DFT results

InGa5N3As3 (Pmm2, No. 25)
functional: SevenNet-0 (machine-learned potential)
unit cell volume: 220.0 Å³
number of atoms in the cell: 12

Pb4Mn3AlO4(BO3)4 (P-1, No. 2)
functional: r²SCAN+U
unit cell volume (28 atoms): 345.5 Å³

Ta-Rh-Al compound TaRh2Al (P4/mmm, No. 123)
functional: r2SCAN
conventional cell volume (Z = 1): 57.61 Å³

Mg2Co3Ni3C2 (P4mm)
functional: LDA
cell volume: 102.5 Å³
number of atoms in the cell: 10

ordered In0.375Ga0.625P0.25As0.75 (R3m, No. 160)
functional: r2SCAN
cell volume V (hexagonal axes, 48 atoms): 1162 Å³

Ag3InGa2Te6 (silver indium gallium telluride) (C2, No. 5)
functional: r2SCAN
cell volume: 762.7 Å³
number of atoms in the cell: 24
volume per atom: 31.78 Å³

TiPtIr2Si4 (titanium platinum iridium silicide) (Pm, No. 6)
functional: PBEsol
cell volume V (Z = 1): 118.1 Å³

Hf-Zr compound HfZr2 (P6/mmm, No. 191)
functional: PBEsol
unit cell volume: 65.48 Å³
number of formula units Z: 1

YSeI (Pmmn, No. 59)
functional: MACE-MPA-0+D3(BJ) (machine-learned potential)
unit-cell volume (6 atoms): 208.5 Å³

Fe-Co-Sn compound FeCoSn2 (P6/mmm, No. 191)
functional: PBE
unit cell volume (Z = 3): 210.8 Å³

Hf2Pt2Cu2InAl (P-4m2, No. 115)
functional: r2SCAN
volume of the unit cell: 130.3 Å³
number of formula units Z: 1

monoclinic VTe2 (C2/m, No. 12)
functional: r²SCAN+rVV10
volume of the unit cell: 469.1 Å³
number of atoms in the cell: 18
volume per atom: 26.06 Å³

ReFe15Pt40 (P1)
functional: r2SCAN
conventional cell volume (Z = 1): 822.6 Å³

TaGeAs (Pnma, No. 62)
functional: r2SCAN
unit cell volume (Z = 4): 203.5 Å³

NaLi3Al4O8 (C2)
functional: PBEsol
volume of the unit cell: 354.4 Å³
number of formula units Z: 2

Bi3As (bismuth arsenide) (Cm, No. 8)
functional: AM05
unit cell volume: 253.1 Å³
number of formula units Z: 2

BaYLiTe3 (barium yttrium lithium telluride) (Cmcm, No. 63)
functional: BLYP
unit cell volume: 837.3 Å³
number of formula units Z: 4
volume per atom: 34.89 Å³

CuMn3I8 (copper manganese iodide) (C2/m, No. 12)
functional: r²SCAN+U+rVV10
volume of the conventional unit cell: 789.4 Å³
number of formula units Z: 2

Sc-Co-Pt compound Sc3CoPt2 (P4/mmm, No. 123)
functional: CHGNet 0.3.0 (machine-learned potential)
remark: doubtful: it relaxed to a cell whose proportions differ from the given one's by over 8%
unit-cell volume: 102.7 Å³
number of atoms in the cell: 6

K2NbBiO6 (potassium niobium bismuth oxide) (Fm-3m, No. 225)
functional: PBEsol
cell volume (40 atoms): 541.8 Å³
volume per atom: 13.54 Å³

LaP (lanthanum phosphide) (P6_3/mmc, No. 194)
functional: r2SCAN
unit cell volume (Z = 2): 114.4 Å³
volume per atom: 28.61 Å³

Na2CuAsO4 (P1)
functional: PBEsol
cell volume V (Z = 1): 108.4 Å³

ZnFeRhO4 (zinc iron rhodium oxide) (Imma, No. 74)
functional: r²SCAN+U
unit cell volume (Z = 4): 304.1 Å³
volume per atom: 10.86 Å³

Ni2HgSi (nickel mercury silicide) (P4/mmm, No. 123)
functional: PBE
unit cell volume (4 atoms): 54.31 Å³
volume per atom: 13.58 Å³

CuB2O4 (Pc, No. 7)
functional: r²SCAN+U
cell volume: 115.5 Å³
number of atoms in the cell: 14

Mg2ZrSO3 (Cm, No. 8)
functional: PBEsol
unit cell volume: 207.2 Å³
number of formula units Z: 2

Y2MgNi2 (P4/mbm)
functional: PBE
unit cell volume (Z = 2): 204.1 Å³

GaAl2As3 (P3m1)
functional: PET-OMat-S+D3(BJ) (machine-learned potential)
unit-cell volume (12 atoms): 273.9 Å³

ScPd5As (P4/mmm)
functional: AM05
unit cell volume: 109.3 Å³
number of formula units Z: 1

BaBi (P63/mmc)
functional: PBEsol
conventional cell volume: 174.0 Å³
number of formula units Z: 2

ordered AlP0.6As0.2Sb0.2 (R3m, No. 160)
functional: r2SCAN
unit cell volume (hexagonal axes, 30 atoms): 678.9 Å³

Mg2OsH6 (magnesium osmium hydride) (Fm-3m, No. 225)
functional: r2SCAN
unit-cell volume: 293.4 Å³
number of formula units Z: 4